DFT results

Task: estimate the r2SCAN result for Nb2RhB2H (P4/mbm).
Answer: total spin moment per formula unit 0.00 μB

Q: What does r2SCAN+rVV10 give for Hg2GeTe4 (I-4)?
A: The total spin moment per formula unit is 0.00 μB.